ZrF₄·3H₂O (P-1) / r2SCAN+rVV10 / shortest O–H distance: 0.97 angstrom / shortest H–F distance: 1.56 angstrom / shortest Zr–F distance: 2.01 angstrom
La₅Au₂ (C2/c) / DFT-r2SCAN / shortest La–Au distance: 3.06 angstrom